LiInTi2O6 (R3); DFT-PBEsol; unit cell volume (hexagonal axes, 30 atoms) 322.6 Å³